Computed values

At the r2SCAN level, Zr$_2$In (space group P6$_3$/mmc, hexagonal) shows a magnetic moment of 0.00 μB/formula unit.
According to r2SCAN, Tm$_2$O$_2$Te (space group P-3m1, trigonal) (remark: 4f moments left out) has a magnetic moment of 0.00 μB/formula unit.
At the r²SCAN+rVV10 level, HfZr$_2$N$_2$ (space group P-3m1, trigonal) shows a magnetic moment of 0.00 μB/formula unit.
At the r²SCAN+U level, Al$_2$VO$_5$ (space group Pnnm, orthorhombic) shows a magnetic moment of 0.00 μB/formula unit.